When ZnCuP4O12 (No. 15) is calculated with r2SCAN+U, the field gradient Vzz (Cu) is -25.0 ×10²¹ V/m², the field gradient's asymmetry (Cu) is 0.07, the quadrupole coupling size (Cu) is 133 MHz, the highest NQR line (Cu) is 66.4 MHz, the field gradient Vzz (Zn) is 6.96 ×10²¹ V/m² and the field gradient's asymmetry (Zn) is 0.18.